Chlorine replacing oxygen (Cl_O) in Ag4SiO4 [P42/n] (equilibrated with the crystal's decomposition phases) was studied in r2SCAN with HSE06 band edges (remark: further charges may be stable), where its defect formation energy E^f for a mid-gap Fermi level equals 2.76 eV.
A missing oxygen atom (v_O) in Sr2GaTaO6 [I4/m] (crystallographic site 4e at (0, 0, 0.25), synthesis conditions most favoring the defect) was studied in r2SCAN with HSE06 band edges (remark: further charges may be stable), where its defect formation energy E^f for a mid-gap Fermi level equals 0.87 eV.
Within r2SCAN+rVV10 with HSE06 band edges, a beryllium-on-zinc antisite (Be_Zn) in ZnBeTe2 [Pmn21] (in the growth environment that most promotes this defect) is found to have a defect formation energy E^f for a mid-gap Fermi level of -0.03 eV.
Within r2SCAN with HSE06 band edges, samarium replacing gallium (Sm_Ga) in ordered Ga0.875Al0.125As [F-43m] (4a (0, 0, 0), allowed μ_i giving the lowest defect ΔH_f) is found to have a defect formation energy E^f for a mid-gap Fermi level of 2.61 eV.
An oxygen-on-fluorine antisite (O_F) in Ba5V3O12F apatite (in the growth environment that most promotes this defect) was studied in r2SCAN with HSE06 band edges, where its defect formation energy E^f for a mid-gap Fermi level equals 0.86 eV.
A missing potassium atom (v_K) in K2TeI6 [P21/c] (equilibrated with the crystal's decomposition phases) was studied in r2SCAN+rVV10 with HSE06 band edges (remark: further charges may be stable), where its defect formation energy E^f for a mid-gap Fermi level equals 0.54 eV.
Within r2SCAN with HSE06 band edges, a rhodium interstitial (Rh_i) in perovskite LaRhO3 (in the growth environment that most promotes this defect) is found to have a defect formation energy E^f for a mid-gap Fermi level of 5.40 eV.
An oxygen interstitial (O_i) in alpha-GaAsO4 (in the growth environment that most promotes this defect) was studied in r2SCAN with HSE06 band edges, where its defect formation energy E^f for a mid-gap Fermi level equals 3.18 eV.
Er vacancy in NaErS2 [R-3m] (in the growth that favours it most) was studied in r2SCAN with HSE06 band edges (remark: further charges may be stable), where its defect formation energy E^f for a mid-gap Fermi level equals 1.93 eV.
Within r2SCAN with HSE06 band edges, a hydrogen interstitial (H_i) in HgRh2Se4 [Fd-3m] (in the growth environment that most promotes this defect) is found to have a defect formation energy E^f for a mid-gap Fermi level of 1.50 eV.
Within r2SCAN with HSE06 band edges, C on Si's site in α-quartz SiO2 [P3221] (in the growth that favours it most) is found to have a defect formation energy E^f for a mid-gap Fermi level of 2.17 eV.
Within r2SCAN with HSE06 band edges, a hydrogen interstitial (H_i) in B-Ta2O5 [C2/c] (in the growth environment that most promotes this defect) is found to have a defect formation energy E^f for a mid-gap Fermi level of -0.12 eV.